First-principles data

[r2SCAN] zinc-blende InP, (V_In + Mg_In) complex (remark: Mg_In–v_In can rearrange into a lower defect): metastable transition level above valence band (-1/-2) = 0.71 eV, metastable transition level above valence band (-2/-3) = 0.59 eV
[GW (G0W0@r2SCAN)] Bi2Ti2O7 (C2/m): calculated band gap = 4.2 eV; vs lab value: Bi2Ti2O7 (Fd-3m): band gap 3.0 eV
[HSE06] ScGaGe (Cmcm), cell parameters taken from ScSiGe: elastic Debye temperature = 330.8 K
[PBEsol] RbIn2TiCl6 (R3), biaxial ε_∥ = -1.5%, (0001) plane: magnetic moment = 0.1 μB per atom
[r2SCAN+U] Rb4NpO5 (I4): energy above hull = 8 meV/atom, density = 5.29 g/cm³
[r2SCAN+rVV10 with HSE06 band edges] Pb2Ti3O8 (C2/m), Bi on Pb's site, in the growth that favours it most (remark: further charges may be stable): formation energy with Fermi level at valence band top (charge +1) = -1.57 eV, formation energy with Fermi level at valence band top (charge -1) = 3.46 eV
[r2SCAN+rVV10] amorphous Si64C29O7 at 2.610 g/cm³ (remark: a learned potential made the glass; this method failed its lab check; its conductivities tend to be low): Allen-Feldman thermal conductivity (600 K) = 1.00 W/(m K)
[r2SCAN] YThPd6 (P4/mmm): reflectance (450 nm) = 55 %, reflectance (550 nm) = 53 %, reflectance (633 nm) = 53 %, reflectance (650 nm) = 53 %
[r2SCAN+rVV10] Ca2ZnSb2 (Pnma): calculated least direct gap = 0.37 eV, calculated band gap with spin-orbit coupling = 0.26 eV
[r2SCAN+rVV10] RbNaOsCl6 (C2): Curie Weiss temperature = -13 K
[r2SCAN+rVV10] KReBr6 (C2/c): sizes of spin moments (with spin-orbit coupling, Re) = 1.36 μB, net spin moment (with spin-orbit coupling) = 1.94 μB per formula unit
[r2SCAN] SrAuZn (P-6m2): daylight through a 10 nm film = 36 %, width of hyperbolic range = 0.00 eV, mean interband ε2 from 800 to 2500 nm = 21